| Formula | Space group | Method | Unit cell volume (hexagonal axes, Z = 3) [Å³] |
|---|---|---|---|
| As3Se2 | R-3m | vdW-DF-cx | 323.1 |